Computed values

DFT-HSE06 predicts that hexagonal SrHOF (space group P63mc) has a conventional cell volume (Z = 2) of 109.9 Å³.

PET-MAD-S 1.6 (machine-learned potential) gives monoclinic Pb2SnCd3As3Sb3 (space group Cm) a volume of the unit cell (24 atoms) of 777.0 Å³ and a volume per atom of 32.37 Å³.

DFT-r2SCAN predicts that monoclinic Cd6Te5Se (space group Cm) has a conventional cell volume (24 atoms) of 820.0 Å³ and a volume per atom of 34.17 Å³.

PBEsol+D3(BJ) predicts that rhombohedral In2Zn2S5 (space group R3m) has a cell volume V (hexagonal axes) of 564.6 Å³ and a number of formula units Z of 3.

PET-OMat-S (machine-learned potential) gives tetragonal FeMn3La4Si4 (space group I-42m) a volume of the unit cell (Z = 2) of 498.4 Å³ and a volume per atom of 20.77 Å³.

PET-OMAD-S (machine-learned potential) gives orthorhombic CdPt5 (space group Cmmm) a volume of the unit cell of 185.7 Å³ and a number of formula units Z of 2.

r2SCAN+rVV10 predicts that orthorhombic Bi3PbGaZn (space group Imm2) has a conventional cell volume (Z = 2) of 410.4 Å³.

DFT-r2SCAN predicts that YTiO3Br (space group C2/m) has a unit cell volume (Z = 4) of 378.0 Å³.